Simulation summary

crystal; symmetry; theory; result
yttrium manganese copper carbide (Y₂Mn₄Cu₃C₃); C2/c, monoclinic; DFT-r2SCAN; "NN Mn–C separation 1.95 Å; NN Y–C separation 2.38 Å; Cu–Cu nearest-neighbor distance 2.63 Å"
ordered Zr₀.₅Ti₀.₅Ir; P4/mmm, tetragonal; DFT-r2SCAN; "NN Ti–Ir separation 2.64 Å; NN Zr–Ir separation 2.93 Å"
copper palladium selenide (Cu₂PdSe₃); C2/m, monoclinic; DFT-r2SCAN; "NN Cu–Se separation 2.38 Å; NN Pd–Se separation 2.54 Å"
iron aluminum americium sulfide (FeAlAm₃S₇); P6₃, hexagonal; DFT-r2SCAN; "NN Al–S separation 2.23 Å; NN Fe–S separation 2.43 Å; NN Am–S separation 2.82 Å"
intermetallic La₂RuZn₁₆; R3m, rhombohedral; DFT-r2SCAN; "Zn–Zn nearest-neighbor distance 2.54 Å; NN Ru–Zn separation 2.61 Å; NN La–Ru separation 2.99 Å; NN La–Zn separation 3.19 Å"
barium samarium rhodium oxide (Ba₃SmRhO₆); R3̄c, rhombohedral; DFT-r2SCAN; "NN Rh–O separation 2.12 Å; NN Sm–O separation 2.34 Å; NN Ba–O separation 2.69 Å"
lanthanum neptunium nitride (LaNpN₃); Imma, orthorhombic; DFT-r2SCAN; "NN Np–N separation 2.15 Å; NN La–N separation 2.50 Å"
C14 Co₂Mg; P6₃/mmc, hexagonal; DFT-r2SCAN; "Co–Co nearest-neighbor distance 2.37 Å; NN Mg–Co separation 2.81 Å"
intermetallic Ni₅Cu₂Zn₂; C2/m, monoclinic; DFT-r2SCAN; "NN Ni–Cu separation 2.45 Å; Ni–Ni nearest-neighbor distance 2.47 Å; NN Ni–Zn separation 2.48 Å"
radium calcium magnesium phosphide (RaCaMgP₂); Cmc2₁, orthorhombic; r2SCAN+rVV10; "NN Mg–P separation 2.57 Å; NN Ca–P separation 2.89 Å; NN Ra–P separation 3.37 Å"
Ba₃I₂O₆Se₂; C2/c, monoclinic; DFT-r2SCAN; "NN Se–O separation 1.68 Å; NN Ba–O separation 2.67 Å; NN Ba–I separation 3.49 Å"
La3As2O7Cl; P42/mnm; DFT-r2SCAN; "NN As–O separation 1.76 Å; NN La–O separation 2.36 Å; NN La–Cl separation 2.97 Å"
intermetallic Ti₂Ir₂Sn; P4/mbm, tetragonal; DFT-r2SCAN; "NN Ti–Ir separation 2.65 Å; NN Ir–Sn separation 2.91 Å"
CaCr2P2; I4/mmm; DFT-r2SCAN; "NN Cr–P separation 2.38 Å; NN Ca–P separation 3.13 Å"
Ca2Ni3PdGe4; P-4m2; DFT-r2SCAN; "NN Ni–Ge separation 2.36 Å; NN Pd–Ge separation 2.46 Å; NN Ca–Ge separation 3.14 Å"
zirconium gold gallium carbide (Zr₄AuGaC₂); P6̄m2, hexagonal; DFT-r2SCAN; "NN Zr–C separation 2.30 Å; NN Zr–Au separation 2.96 Å; NN Zr–Ga separation 2.97 Å"
intermetallic KCdSn; Imm2, orthorhombic; DFT-r2SCAN; "NN Cd–Sn separation 2.97 Å; NN K–Cd separation 3.50 Å; NN K–Sn separation 3.53 Å"
potassium cerium cadmium bromide (KCeCdBr₆); P3̄1c, trigonal; r2SCAN+U; "NN Cd–Br separation 2.80 Å; NN Ce–Br separation 2.93 Å; NN K–Br separation 3.30 Å"
Mg4In3Bi2; P-1; r2SCAN+rVV10; "NN Mg–Bi separation 3.06 Å; NN Mg–In separation 3.09 Å; In–In nearest-neighbor distance 3.15 Å"
intermetallic Sc₅Mn₂Al₄; Pbam, orthorhombic; DFT-r2SCAN; "NN Sc–Mn separation 2.72 Å; NN Mn–Al separation 2.76 Å; NN Sc–Al separation 2.95 Å"
calcium ruthenium rhodium silicide (Ca₂RuRhSi₂); P4̄m2, tetragonal; DFT-r2SCAN; "NN Rh–Si separation 2.41 Å; NN Ru–Si separation 2.41 Å; NN Ca–Ru separation 3.04 Å"
C₈H₁₃ClN₂O₄Pd; P2₁/m, monoclinic; r2SCAN+rVV10; "NN H–C separation 1.08 Å; NN N–C separation 1.15 Å; C–C nearest-neighbor distance 1.42 Å; NN O–Cl separation 1.45 Å; NN N–Pd separation 2.05 Å"
Fe2BeP; Fm-3m; DFT-r2SCAN; "NN Fe–Be separation 2.27 Å; NN Fe–P separation 2.27 Å"
intermetallic ScFe₄Sn; F4̄3m, cubic; DFT-r2SCAN; "Fe–Fe nearest-neighbor distance 2.49 Å; NN Sc–Fe separation 2.94 Å; NN Fe–Sn separation 2.95 Å"
zirconium platinum gallium antimonide (Zr₂Pt₂GaSb); I4̄2d, tetragonal; DFT-r2SCAN; "NN Zr–Pt separation 2.66 Å; NN Pt–Ga separation 2.70 Å; NN Pt–Sb separation 2.74 Å"
CaCuSn2; Immm; DFT-r2SCAN; "NN Cu–Sn separation 2.57 Å; NN Ca–Sn separation 3.15 Å"
intermetallic TaNbIrPd; Pmmm, orthorhombic; DFT-r2SCAN; "NN Nb–Pd separation 2.82 Å; NN Ta–Ir separation 2.82 Å"
intermetallic Y₄IrSn₃; Pmm2, orthorhombic; DFT-r2SCAN; "NN Ir–Sn separation 2.83 Å; NN Y–Ir separation 2.85 Å; Sn–Sn nearest-neighbor distance 2.98 Å; NN Y–Sn separation 3.09 Å"
intermetallic Co₃RuGa₄; Pmmm, orthorhombic; DFT-r2SCAN; "NN Co–Ga separation 2.45 Å; NN Ru–Ga separation 2.51 Å"
CaNSbSr₂; P4/mmm, tetragonal; r2SCAN+rVV10; "NN Ca–N separation 2.43 Å; NN Sr–N separation 2.58 Å; NN Sr–Sb separation 3.55 Å"
terbium dysprosium nitride (Tb₅DyN₆); C2/m, monoclinic; DFT-r2SCAN; "NN Dy–N separation 2.45 Å; NN Tb–N separation 2.46 Å"
FeCu2Zn; P4mm; DFT-r2SCAN; "Cu–Cu nearest-neighbor distance 2.53 Å; Fe–Fe nearest-neighbor distance 2.56 Å; Zn–Zn nearest-neighbor distance 2.56 Å"